Computed values

the Hf-Zr-Ni compound HfZrNi₆ in P-6m2, no. 187 was studied in PET-OMat-S (machine-learned potential), where its cell volume V equals 103.6 Å³, its number of formula units Z equals 1 and its volume per atom equals 12.95 Å³.
Within WC, KI2 in R-3m is found to have a cell volume (hexagonal axes) of 953.7 Å³ and a number of atoms in the cell of 18.
Within PET-OMat-S (machine-learned potential), the Co-Ni-Zn compound CoNiZn₂ in Fm-3m, no. 225 is found to have a unit-cell volume of 190.8 Å³, a number of atoms in the cell of 16 and a volume per atom of 11.92 Å³.
HgZnSeTe in P3m1, no. 156 was studied in PET-MAD-S 1.6 (machine-learned potential), where its unit-cell volume equals 116.1 Å³, its number of formula units Z equals 1 and its volume per atom equals 29.02 Å³.
Within r²SCAN, Y₄Zr₃O₁₂ (yttrium zirconium oxide) in P-1, no. 2 is found to have a conventional cell volume (19 atoms) of 251.9 Å³.
zinc-blende GaAs in F-43m, no. 216 was studied in PBE+D3(BJ), where its volume of the conventional unit cell (Z = 4) equals 185.3 Å³.
Within r2SCAN+D3(BJ), Al₂Te₂S₃ in C2/m, no. 12 is found to have a unit cell volume of 360.4 Å³, a number of formula units Z of 2 and a volume per atom of 25.74 Å³.
HgPF6Br in P1 was studied in HSE06+D3, where its unit-cell volume (Z = 1) equals 146.0 Å³.
Within BLYP, the Pt-Ni-Al compound PtNiAl₂ in Fm-3m, no. 225 is found to have a volume of the conventional unit cell of 227.2 Å³ and a number of atoms in the cell of 16.
In₂Ga₃AlP₆ (indium gallium aluminum phosphide) in P3m1, no. 156 was studied in GFN1-xTB (tight binding), where its unit cell volume (12 atoms) equals 280.1 Å³.
Within AM05, Cs₂WBr₆ (cesium tungsten bromide) in Fm-3m, no. 225 is found to have a unit-cell volume (36 atoms) of 1244 Å³.
Within HSE06, BaS2O7 in P2/c is found to have a unit cell volume (20 atoms) of 342.4 Å³.
Within r²SCAN, Sn7Ge2Si7 in P3m1 is found to have a cell volume V of 423.7 Å³, a number of formula units Z of 1 and a volume per atom of 26.48 Å³.
Sr₇Mn₄O₁₅ (strontium manganese oxide) in I4/mmm, no. 139 was studied in r2SCAN+U, where its unit cell volume equals 647.9 Å³ and its number of formula units Z equals 2.
Within r2SCAN+rVV10, Sr₃Bi₂O (strontium bismuth oxide) in Pbam, no. 55 is found to have a unit cell volume (Z = 4) of 729.4 Å³ and a volume per atom of 30.39 Å³.
Within HSE06, In₃Ga₃AsP₅ in Pm, no. 6 is found to have a cell volume V of 589.8 Å³, a number of formula units Z of 2 and a volume per atom of 24.57 Å³.
Within r2SCAN+SOC, AlB3Sb4 in R3m is found to have a unit cell volume (hexagonal axes, Z = 3) of 496.4 Å³.
RbLi₂CuSe₂ (rubidium lithium copper selenide) in I4/mmm, no. 139 was studied in r2SCAN+rVV10, where its unit cell volume equals 290.3 Å³ and its number of formula units Z equals 2.
Within r2SCAN+D3(BJ), Ga₈Te₅S₃ in Pm, no. 6 is found to have a volume of the unit cell of 434.5 Å³ and a number of atoms in the cell of 16.
MnPt in P4/mmm was studied in r2SCAN+D4, where its cell volume equals 29.14 Å³ and its number of formula units Z equals 1.
Ti8MnWCo2 in C2/m was studied in SevenNet-l3i5 (machine-learned potential), where its unit cell volume equals 355.3 Å³ and its number of formula units Z equals 2.
Within PBEsol, A15 Mo3Ge in Pm-3n is found to have a cell volume (8 atoms) of 118.2 Å³ and a volume per atom of 14.78 Å³.
the Cu-Al compound Cu₃Al in I4/mmm, no. 139 was studied in LDA, where its conventional cell volume (Z = 2) equals 92.41 Å³ and its volume per atom equals 11.55 Å³.
LaAuGe (lanthanum gold germanide) in P6₃/mmc, no. 194 was studied in r²SCAN, where its volume of the unit cell (Z = 2) equals 144.1 Å³ and its volume per atom equals 24.02 Å³.
SnSi3O8 in R3m was studied in PET-OMat-S (machine-learned potential), where its unit-cell volume (hexagonal axes, 36 atoms) equals 711.9 Å³ and its volume per atom equals 19.78 Å³.
Within r2SCAN+rVV10, C14H32MgN10O16 in P-1 is found to have a conventional cell volume (Z = 1) of 618.3 Å³.
Within SevenNet-0 (machine-learned potential), LaPdGa2Si in Imm2 is found to have a unit cell volume of 195.4 Å³ and a number of formula units Z of 2.
Hf₂WRu₃Si₃ (hafnium tungsten ruthenium silicide) in Amm2, no. 38 was studied in PET-OMat-S (machine-learned potential), where its unit cell volume (18 atoms) equals 272.9 Å³.
MgZr₂As₃Cl in P4/mmm, no. 123 was studied in AM05, where its unit cell volume (Z = 1) equals 151.7 Å³.
Zr₄C₂S₃ in R3m, no. 160 was studied in r²SCAN, where its unit cell volume (hexagonal axes, Z = 3) equals 469.0 Å³.
Cu₃AsS₄ in Pc, no. 7 was studied in LDA, where its cell volume equals 273.1 Å³ and its number of atoms in the cell equals 16.
rock-salt SrSe in Fm-3m, no. 225 was studied in MS2, where its volume of the conventional unit cell equals 244.9 Å³ and its number of atoms in the cell equals 8.